Formula & Space group & Case & Functional & Result \\
\hline
In$_{5}$S$_{5}$Br & Pmn2$_{1}$, orthorhombic & - & r²SCAN+rVV10 & shear modulus μ 20 GPa; Young's modulus (Y) 53 GPa \\
MnP-type cobalt monophosphide & - & (011) surface, outermost layer P, subsurface Co & r2SCAN & tensile surface stress τ averaged over in-plane directions 2.2 N/m \\